CF₅La₃ in C2/c; r2SCAN; energy above hull 0.0 meV/atom; cohesive energy 6.08 eV/atom; density 5.62 g/cm³
BiBrHgO₂ in P2₁/m; r²SCAN+rVV10; energy above hull 16 meV/atom; cohesive energy 3.04 eV/atom; density 8.48 g/cm³; formation energy with spin-orbit coupling -0.854 eV/atom
MgS₆Sn₂Tl₂ in C2/m; r²SCAN+rVV10; energy above hull 0.0 meV/atom; cohesive energy 3.64 eV/atom; density 5.27 g/cm³; formation energy with spin-orbit coupling -0.710 eV/atom
C₁₈H₈Mn₂O₆ in P2₁/c; r²SCAN+rVV10; energy above hull 379 meV/atom; cohesive energy 5.58 eV/atom; density 1.81 g/cm³
GaIrMnO₆ in C2/c; r²SCAN+U; energy above hull 135 meV/atom; density 7.39 g/cm³; formation energy with spin-orbit coupling -1.452 eV/atom
FrCmTe4 in P4/nbm; r²SCAN+rVV10; energy above hull 0.0 meV/atom; density 7.09 g/cm³; net moment 0.00 μB per formula unit; formation energy with spin-orbit coupling -1.050 eV/atom
AgF₆MgTl in P4₂nm; r2SCAN; energy above hull 47 meV/atom; cohesive energy 3.72 eV/atom; density 5.75 g/cm³; formation energy with spin-orbit coupling -2.379 eV/atom
CeSF in P4/nmm; r2SCAN; energy above hull 0.0 meV/atom; cohesive energy 5.96 eV/atom; density 5.72 g/cm³ [observed: density 5.62 g/cm³ (tetragonal PbFCl type, 298 K, directly measured, not X-ray)]
C₇H₁₂N₁₂O₄S in P1̄; r²SCAN+rVV10; energy above hull 336 meV/atom; cohesive energy 4.40 eV/atom; density 1.72 g/cm³
CdCoO₄Pb in Imma; r²SCAN+U; energy above hull 46 meV/atom; density 7.77 g/cm³; formation energy with spin-orbit coupling -1.193 eV/atom
Tl2Ce2US6 in C2/m; r²SCAN+rVV10; energy above hull 74 meV/atom; cohesive energy 5.11 eV/atom; density 5.66 g/cm³; formation energy with spin-orbit coupling -1.643 eV/atom
Ba₃CuS₉U₂ in Cm; r²SCAN+rVV10; energy above hull 47 meV/atom; cohesive energy 5.14 eV/atom; density 5.42 g/cm³; formation energy with spin-orbit coupling -1.787 eV/atom
C₁₂H₁₀Br₃N₂Sb in P1̄; r²SCAN+rVV10; energy above hull 221 meV/atom; cohesive energy 4.83 eV/atom; density 2.52 g/cm³; formation energy with spin-orbit coupling -0.089 eV/atom
K₂NaSbSe₄ in I4̄2m; r²SCAN+rVV10; energy above hull 0.0 meV/atom; cohesive energy 3.06 eV/atom; density 3.85 g/cm³; formation energy with spin-orbit coupling -0.986 eV/atom
CdO₅Se₂ in C2/c; r2SCAN; energy above hull 0.0 meV/atom; cohesive energy 3.52 eV/atom; density 4.79 g/cm³
H₁₂N₃O₇P in R3c; r²SCAN+rVV10; energy above hull 241 meV/atom; cohesive energy 3.72 eV/atom; density 1.86 g/cm³
Cd₂GeTe₄ in I4̄; r²SCAN+rVV10; energy above hull 5 meV/atom; cohesive energy 2.70 eV/atom; density 5.84 g/cm³; formation energy with spin-orbit coupling -0.304 eV/atom
RbEuZrF7 in Cmcm; r2SCAN; energy above hull 23 meV/atom; cohesive energy 5.38 eV/atom; density 4.27 g/cm³
C₁₄H₁₉NO₅S in P2₁; r²SCAN+rVV10; energy above hull 194 meV/atom; cohesive energy 4.66 eV/atom; density 1.42 g/cm³
AsBa₂LaO₆ in Fm3̄m; r2SCAN; energy above hull 78 meV/atom; cohesive energy 5.56 eV/atom; density 6.52 g/cm³
ScCmSe₃ in Cmcm; r2SCAN; energy above hull 0.0 meV/atom; cohesive energy 5.10 eV/atom; density 7.24 g/cm³; net moment 0.00 μB per formula unit; formation energy with spin-orbit coupling -2.004 eV/atom
C₂FeN₇Sr₆ in P2₁2₁2; r2SCAN; energy above hull 0.0 meV/atom; cohesive energy 4.87 eV/atom; density 4.16 g/cm³
BiHf₂InPd₂ in I4̄2d; r2SCAN; energy above hull 0.0 meV/atom; cohesive energy 4.86 eV/atom; density 11.37 g/cm³; formation energy with spin-orbit coupling -0.574 eV/atom
Nb3O2Cl5 in Pnnm; r2SCAN; energy above hull 0.0 meV/atom; cohesive energy 5.10 eV/atom; density 4.06 g/cm³ [observed: density 4.14 g/cm³ (single crystal, 295 K, X-ray density, single-crystal X-ray diffraction)]
high-temperature B₃Ba₃O₉Y; r2SCAN; energy above hull 6 meV/atom; cohesive energy 6.56 eV/atom; density 4.88 g/cm³
BiLi₅O₈Si₂ in C2; r2SCAN; energy above hull 79 meV/atom; cohesive energy 5.02 eV/atom; density 3.88 g/cm³; formation energy with spin-orbit coupling -2.349 eV/atom
O₈PuRbS₂ in P2/c; r²SCAN+U; energy above hull 0.0 meV/atom; density 4.65 g/cm³
SrAlIO6 in P-31c; r2SCAN; energy above hull 0.0 meV/atom; cohesive energy 4.59 eV/atom; density 4.71 g/cm³; formation energy with spin-orbit coupling -1.950 eV/atom
BrClCuO₂Pb₂ in Cm; r²SCAN+rVV10; energy above hull 27 meV/atom; cohesive energy 3.84 eV/atom; density 7.39 g/cm³; formation energy with spin-orbit coupling -1.070 eV/atom
C42H30N2O2 in P-1; r²SCAN+rVV10; energy above hull 259 meV/atom; cohesive energy 5.33 eV/atom; density 1.39 g/cm³
KSe₄Sn₂ in Cm; r²SCAN+rVV10; energy above hull 17 meV/atom; cohesive energy 3.37 eV/atom; density 4.35 g/cm³; formation energy with spin-orbit coupling -0.699 eV/atom [observed: KSe4Sn2 (monoclinic): density 4.38 g/cm³ (single crystal, calculated from X-ray cell)]
C₁₈H₁₇ClFNOS in P2₁; r²SCAN+rVV10; energy above hull 222 meV/atom; cohesive energy 4.92 eV/atom; density 1.45 g/cm³